At the r²SCAN level, AgGeAsSe3 (Cc) shows a unit cell volume (24 atoms) of 586.8 Å³.
At the r²SCAN+rVV10 level, SnTi₆Pb₅O₁₈ (C2/m, #12) shows a unit cell volume of 1723 Å³ and a number of formula units Z of 4.
At the r²SCAN level, BaInP (Pnma) shows a unit cell volume (Z = 4) of 365.4 Å³.
According to r²SCAN+rVV10, CH3NH3Na2InSi(BF4)2F6 (R3m) has a unit cell volume (hexagonal axes, 84 atoms) of 973.6 Å³.
At the GGA-PBEsol level, Mn2Fe3Co5 (P4/mmm) shows a volume of the unit cell (Z = 1) of 102.1 Å³.
According to optB88-vdW, D-type Er₂S₃ has a conventional cell volume (30 atoms) of 693.6 Å³ and a volume per atom of 23.12 Å³.
At the HSE level, ScLuO₃ (Ibca, #73) shows a cell volume of 1034 Å³, a number of formula units Z of 16 and a volume per atom of 12.93 Å³.
According to r²SCAN, AlRu₂Ti (P4/mmm, #123) has a unit-cell volume of 55.54 Å³ and a number of atoms in the cell of 4.
According to r²SCAN, MgCa₂GeO (Imma, #74) has a cell volume (Z = 4) of 378.8 Å³.
According to r²SCAN, half-Heusler BiPtLa has a cell volume (Z = 4) of 334.0 Å³ and a volume per atom of 27.83 Å³.
According to HSE, tetragonal YSi₂ has a conventional cell volume (Z = 4) of 228.8 Å³.
According to GGA-PBEsol, CuBa₂F₆ (I4/mmm, #139) (remark: doubtful) has a conventional cell volume (18 atoms) of 265.2 Å³.
According to PET-OMat-S (machine-learned potential), TiCdInCl₆ (P312, #149) has a volume of the conventional unit cell of 269.9 Å³ and a number of formula units Z of 1.
According to PET-MAD-S 1.6 (machine-learned potential), Ti4Cd (Fmmm) has a cell volume V (Z = 4) of 358.9 Å³ and a volume per atom of 17.94 Å³.
At the rev-vdW-DF2 level, ZrPtS3Se (Pm) shows a unit cell volume (Z = 1) of 127.0 Å³.
According to r²SCAN, Sn₅Ir₃Ac₂ (Ibam, #72) has a volume of the unit cell of 949.2 Å³, a number of atoms in the cell of 40 and a volume per atom of 23.73 Å³.
At the r²SCAN level, ReNb₇ (I4/mmm, #139) shows a unit-cell volume (16 atoms) of 279.4 Å³.
According to GFN1-xTB (tight binding), B2NP (P-6m2) (remark: doubtful: it relaxed to a cell whose proportions differ from the given one's by over 8%) has a cell volume V of 46.97 Å³ and a number of atoms in the cell of 4.
At the r²SCAN level, NiRe₂W (Cmcm, #63) shows a conventional cell volume of 222.7 Å³, a number of atoms in the cell of 16 and a volume per atom of 13.92 Å³.
At the r²SCAN level, In₂Cu₉Mg (R3̄m, #166) shows a unit cell volume (hexagonal axes) of 508.3 Å³ and a number of atoms in the cell of 36.
At the SevenNet-0 (machine-learned potential) level, ScGaAl2As4 (P4/mmm) shows a volume of the unit cell of 156.3 Å³, a number of formula units Z of 1 and a volume per atom of 19.54 Å³.
At the r²SCAN+rVV10 level, Sn₂TiO₄ (Pbam, #55) shows a volume of the conventional unit cell of 422.2 Å³ and a number of formula units Z of 4.
At the GGA-PBE level, Co₂Fe₂DyB (Cmm2, #35) shows a volume of the unit cell (Z = 4) of 303.1 Å³.
At the r²SCAN+U level, HfFe₂O₅ (P1̄, #2) shows a cell volume V (32 atoms) of 388.5 Å³ and a volume per atom of 12.14 Å³.